Calculated properties

crystal & symmetry & functional & EPC constant λ at a p-type doping level of 0.05 holes/atom (r2SCAN) & r2SCAN logarithmically averaged phonon energy ħω_log at a doping of 0.05 holes per atom [meV] & anisotropic T$_{c}$ at a doping of 0.05 holes per atom (r2SCAN) [K] & r2SCAN superconducting transition temperature at a doping of 0.05 holes per atom [K] \\
\hline
In$_{2}$Ca$_{2}$Se$_{5}$ & P$\bar{3}$m1 & DFT (r2SCAN) & 0.133 & 9.4 & 0.0 & 0.0 \\